Calculated properties

RhPtIr2 in P4/mmm was studied in PBEsol (remark: doubtful: the cell is unstable against strain in DFT), where its C11 equals 299.6 GPa, its C12 equals 395.8 GPa, its C13 equals 208.8 GPa, its C33 equals 660.4 GPa and its C44 equals 196.7 GPa.